{"formula": "Ca2Ir4GaSi3", "sg": "P-4m2", "xc": "SevenNet-l3i5 (machine-learned potential)", "volume of the conventional unit cell (Z = 1) [Å³]": 174.1}
{"formula": "Sr(OH)F", "sg": "Cm", "xc": "r2SCAN+rVV10", "volume of the conventional unit cell [Å³]": 478.0, "number of formula units Z": 10, "volume per atom [Å³]": 11.95}
{"formula": "ordered SnS0.5Se1.5", "sg": "Pm", "xc": "PBE+D3(BJ)", "unit cell volume (6 atoms) [Å³]": 148.2}
{"formula": "BaTa2Se6", "sg": "P-31m", "xc": "SevenNet-l3i5 (machine-learned potential)", "cell volume [Å³]": 271.6, "number of atoms in the cell": 9}
{"formula": "LiCr2B6", "sg": "P6/mmm", "xc": "r²SCAN", "unit cell volume (9 atoms) [Å³]": 74.16}
{"formula": "Al3GaSnSb2Te", "sg": "Cm", "xc": "PBEsol0+SOC", "unit cell volume (16 atoms) [Å³]": 463.2}
{"formula": "AgZnGaTe3", "sg": "P-4", "xc": "r2SCAN+rVV10", "cell volume [Å³]": 706.6, "number of formula units Z": 4}
{"formula": "V2CSn MAX phase", "sg": "P63/mmc", "xc": "LDA", "conventional cell volume (8 atoms) [Å³]": 102.6}
{"formula": "Sr2PtAl", "sg": "R3m", "xc": "GGA-PBEsol", "cell volume V (hexagonal axes) [Å³]": 395.2, "number of formula units Z": 3, "volume per atom [Å³]": 32.94}
{"formula": "TaNbO5", "sg": "I4mm", "xc": "MACE-MPA-0 (machine-learned potential)", "volume of the conventional unit cell (14 atoms) [Å³]": 271.7}
{"formula": "Pb2HgS3", "sg": "P3m1", "xc": "GGA-PBEsol", "volume of the conventional unit cell (12 atoms) [Å³]": 368.6}
{"formula": "3C-SiC", "sg": "F-43m", "xc": "SevenNet-l3i5 (machine-learned potential)", "unit cell volume [Å³]": 84.04, "number of formula units Z": 4, "volume per atom [Å³]": 10.50}
{"formula": "LiAs3O8", "sg": "P21/c", "xc": "HSEsol", "unit cell volume [Å³]": 212.6, "number of atoms in the cell": 24}
{"formula": "Zn4P", "sg": "Pm-3m", "xc": "vdW-DF2", "unit cell volume [Å³]": 133.8, "number of atoms in the cell": 5, "volume per atom [Å³]": 26.75}
{"formula": "trigonal LaF3", "xc": "r²SCAN", "unit cell volume (Z = 6) [Å³]": 328.6, "volume per atom [Å³]": 13.69}
{"formula": "Al4B4P5As3", "sg": "P3m1", "xc": "GGA-PBE", "unit-cell volume [Å³]": 271.3, "number of atoms in the cell": 16}
{"formula": "Ga2Al3As3Sb2", "sg": "Imm2", "xc": "PET-OMAD-S (machine-learned potential)", "volume of the conventional unit cell [Å³]": 503.4, "number of formula units Z": 2, "volume per atom [Å³]": 25.17}
{"formula": "Cu2CdSiSSe3", "sg": "Cm", "xc": "GGA-PBEsol", "conventional cell volume [Å³]": 337.9, "number of atoms in the cell": 16}
{"formula": "Na2NiTiO4", "sg": "Pbcm", "xc": "r2SCAN+U", "volume of the unit cell (Z = 4) [Å³]": 336.0, "volume per atom [Å³]": 10.50}
{"formula": "LiYS2", "sg": "R-3m", "xc": "GGA-PBEsol", "unit cell volume (hexagonal axes, 12 atoms) [Å³]": 235.4}
{"formula": "Cu2Si3O7", "sg": "Cmc21", "xc": "r2SCAN+U+rVV10", "unit cell volume [Å³]": 667.2, "number of atoms in the cell": 48}
{"formula": "Ca2OTe", "sg": "P4/nmm", "xc": "r2SCAN-L", "volume of the conventional unit cell (8 atoms) [Å³]": 181.9}
{"formula": "YCoNi4", "sg": "Cmmm", "xc": "r²SCAN", "unit cell volume (12 atoms) [Å³]": 161.2}
{"formula": "Sc2AsSb", "sg": "P63/mmc", "xc": "GGA-PBEsol", "unit cell volume [Å³]": 178.0, "number of formula units Z": 2}
{"formula": "ThMnSi2", "sg": "Cmcm", "xc": "r²SCAN", "cell volume (16 atoms) [Å³]": 295.2}
{"formula": "Y5Sn3", "sg": "P63/mcm", "xc": "RPBE", "cell volume [Å³]": 471.8, "number of atoms in the cell": 16, "volume per atom [Å³]": 29.49}
{"formula": "CaCdSi2N4", "sg": "I-4", "xc": "HSE06", "cell volume [Å³]": 190.6, "number of formula units Z": 2}
{"formula": "CsSbCl6", "sg": "R-3", "xc": "r²SCAN", "cell volume V (hexagonal axes) [Å³]": 739.2, "number of formula units Z": 3}
{"formula": "FeRuAg2O8", "sg": "I-4", "xc": "SevenNet-0 (machine-learned potential)", "unit cell volume [Å³]": 298.2, "number of formula units Z": 2, "volume per atom [Å³]": 12.43}
{"formula": "Sn2ZrTiO6", "sg": "P4mm", "xc": "MACE-MPA-0 (machine-learned potential)", "remark": "doubtful: it relaxed to a cell whose proportions differ from the given one's by over 8%", "unit cell volume [Å³]": 150.2, "number of formula units Z": 1}
{"formula": "HfV8Mo2W", "sg": "P3m1", "xc": "PET-OMat-S (machine-learned potential)", "unit cell volume [Å³]": 177.5, "number of formula units Z": 1}
{"formula": "BiTeI", "sg": "P3m1", "xc": "LDA", "conventional cell volume (3 atoms) [Å³]": 108.5}